Calculated properties

At the PBE level, Sc2NiB6 (P4/mbm, tetragonal) (spin polarisation off) shows a density ρ of 4.14 g cm⁻³, a cohesive energy of 6.22 eV atom⁻¹ and a total DOS at the Fermi energy of 0.31 per eV per atom.

According to r²SCAN, B2 RhAl (Pm-3m) has an electron-phonon coupling constant λ of 0.116 and an electronic MFP λ_e (T = 300 K) of 59.83 nm.